- RhPdCuAl in F-43m, under 12 GPa: HSE06 hybrid DFT lowest zone-center optical phonon frequency (negative if imaginary) 204.0 cm⁻¹